{"formula": "monoclinic In2ScSbTe6", "sg": "#6", "xc": "r2SCAN+rVV10", "average of the 6 shortest interatomic distances from the Sc site [angstrom]": 2.941}